Simulation summary

[r2SCAN+U] monoclinic Cu3NiO6 [No. 12]: formation energy from the elements = -0.70 eV atom⁻¹